Computed values

kieserite-type FeSO<sub>4</sub>·H<sub>2</sub>O by r²SCAN+U -> constant-volume specific heat (Cv, 298 K) 0.760 J/g·K
Mg7NiSi4O16 (P-1) by r²SCAN+U -> constant-volume specific heat (Cv, 298 K) 0.786 J/g·K
Bi<sub>2</sub>O<sub>3</sub> (bismuth sesquioxide) (P2<sub>1</sub>/c) by r2SCAN -> constant-volume specific heat (Cv, 298 K) 0.227 J/g·K
Ba2NiZrS5 (Cmc21) by r²SCAN+rVV10 -> constant-volume specific heat (Cv, 298 K) 0.356 J/g·K
ZnSeO<sub>3</sub> (zinc selenite) (P2<sub>1</sub>/c) by r2SCAN -> constant-volume specific heat (Cv, 298 K) 0.498 J/g·K
Ca<sub>5</sub>MgS<sub>6</sub> (C2/m) by r2SCAN -> constant-volume specific heat (Cv, 298 K) 0.659 J/g·K
MgMnTeO<sub>6</sub> (P312) by r²SCAN+U -> constant-volume specific heat (Cv, 298 K) 0.519 J/g·K
YMgScS<sub>4</sub> (Imma) by r2SCAN -> constant-volume specific heat (Cv, 298 K) 0.550 J/g·K